Formula, Space group, Theory, Remark, Result
Fe2CoGa, F-43m, DFT-LDA, -, volume of the conventional unit cell 172.8 Å³; number of atoms in the cell 16; volume per atom 10.80 Å³
BaCaTi2O6, P4mm, rigid-ion Morse (force field), doubtful: it relaxed to a cell whose proportions differ from the given one's by over 8%, volume of the conventional unit cell 121.1 Å³; number of atoms in the cell 10
SnSSe, Pm, PET-OMat-S+D3(BJ) (machine-learned potential), -, unit-cell volume (12 atoms) 291.7 Å³
LaPb3Te4, Pm-3m, rev-vdW-DF2, -, unit cell volume 286.6 Å³; number of atoms in the cell 8; volume per atom 35.83 Å³